{"compound": "NiO5SiTi", "space_group": "C2/m", "method": "r2SCAN+U", "cell volume V (128 atoms) [Å³]": 1400}
{"compound": "As3Be4Na", "space_group": "P4/mmm", "method": "PBE", "unit-cell volume (Z = 1) [Å³]": 132.0}
{"compound": "AuCs2F6K", "space_group": "Fm-3m", "method": "r²SCAN", "unit cell volume [Å³]": 798.4, "number of formula units Z": 4, "volume per atom [Å³]": 19.96}
{"compound": "As6Cu4N12O", "space_group": "I-43m", "method": "MACE-MPA-0 (machine-learned potential)", "unit-cell volume [Å³]": 582.3, "number of formula units Z": 2}
{"compound": "Pd3AuCu2Sn8", "space_group": "Pm", "method": "HSE06", "conventional cell volume (14 atoms) [Å³]": 297.6, "volume per atom [Å³]": 21.26}
{"compound": "N3NbTi2", "space_group": "Immm", "method": "PBEsol", "cell volume [Å³]": 116.6, "number of formula units Z": 2}
{"compound": "CdMgO6Sn2", "space_group": "R3", "method": "PET-MAD-S 1.6 (machine-learned potential)", "unit cell volume (hexagonal axes) [Å³]": 362.2, "number of atoms in the cell": 30}
{"compound": "BiCa6GaO2", "space_group": "Fm-3m", "method": "r²SCAN", "conventional cell volume (Z = 4) [Å³]": 884.8}
{"compound": "As4BeGe2Mg", "space_group": "I-4", "method": "MACE-MPA-0 (machine-learned potential)", "conventional cell volume [Å³]": 367.1, "number of atoms in the cell": 16, "volume per atom [Å³]": 22.94}
{"compound": "CrFe2Ni", "space_group": "Cmm2", "method": "r²SCAN", "conventional cell volume [Å³]": 90.32, "number of atoms in the cell": 8}
{"compound": "O6RuScSr2", "space_group": "C2/m", "method": "MACE-MPA-0 (machine-learned potential)", "cell volume (20 atoms) [Å³]": 261.7}
{"compound": "bcc Au", "method": "PET-OMat-S (machine-learned potential)", "unit cell volume [Å³]": 36.01, "number of atoms in the cell": 2}
{"compound": "GaAl4N5", "space_group": "C2/m", "method": "SevenNet-0 (machine-learned potential)", "cell volume [Å³]": 170.9, "number of formula units Z": 2}
{"compound": "AgAl2Au2La", "space_group": "P-3m1", "method": "PET-OMAD-S (machine-learned potential)", "cell volume V [Å³]": 119.1, "number of atoms in the cell": 6, "volume per atom [Å³]": 19.85}
{"compound": "GeHfO8SiZr", "space_group": "I-4m2", "method": "SCAN", "cell volume V [Å³]": 269.7, "number of formula units Z": 2}
{"compound": "S5SeSn2W", "space_group": "Cm", "method": "rev-vdW-DF2", "unit cell volume [Å³]": 405.2, "number of atoms in the cell": 18, "volume per atom [Å³]": 22.51}